crystal  symmetry  theory  result
barium tantalum oxide (BaTaO$_{3}$)  P6$_{3}$/mmc  PET-MAD-S 1.6 (machine-learned potential)  volume of the unit cell (20 atoms) 289.9 Å³
Ga$_{2}$AlNP$_{2}$  Imm2  SevenNet-0 (machine-learned potential)  unit-cell volume (Z = 2) 208.3 Å³
W$_{2}$S$_{3}$Te  P3m1  r²SCAN+rVV10  conventional cell volume 118.4 Å³; number of atoms in the cell 6
Li2VCo3O8  R3m  PET-OMat-S (machine-learned potential)  conventional cell volume (hexagonal axes, 42 atoms) 398.1 Å³